Task: estimate the HSE result for ordered Mg0.5Hg0.25Cd0.25S (I-42m, #121).
Answer: birefringence Δn (λ = 193 nm, HSE06 bands) 0.183 and refractive index n at 193 nm from the HSE06 band structure 2.61